DFT results

r2SCAN+U+rVV10 run on C2H14CuF8N2O4V2 (space group P-1) finished: mean on site force constant (N) = 1001 N/m, mean on site force constant (H) = 250 N/m, mean on site force constant (Cu) = 236 N/m, mean on site force constant (V) = 569 N/m, mean on site force constant (C) = 856 N/m, mean on site force constant (O) = 426 N/m
r2SCAN+rVV10 run on In2SnSe (space group I-42d) finished: mean on site force constant (In) = 101 N/m, mean on site force constant (Sn) = 136 N/m, mean on site force constant (Se) = 86 N/m
r2SCAN run on orthorhombic ordered Ga0.5Al0.5N (space group Pmc2_1, #26) finished: mean on site force constant (Ga) = 306 N/m, mean on site force constant (Al) = 348 N/m, mean on site force constant (N) = 328 N/m
r2SCAN run on tetragonal Ba3ZnON2 (space group P4/mmm, #123) finished: mean on site force constant (Ba) = 80 N/m, mean on site force constant (Zn) = 226 N/m, mean on site force constant (O) = 53 N/m, mean on site force constant (N) = 132 N/m